Calculated properties

With r2SCAN with HSE06 band edges, we obtain for N on O's site in delta′-SrSiO3 in P21/c (site 4e at 0.32 0.06 0.54) a photoluminescence linewidth at 300 K for recombination of a conduction-band electron with the defect in charge state 0 of 0.82 eV.
Calculations on an aluminum atom occupying a silicon lattice site in thortveitite-type Sc2Si2O7 with r2SCAN with HSE06 band edges yield a photoluminescence linewidth at 300 K for recombination of a conduction-band electron with the defect in charge state 0 of 0.70 eV.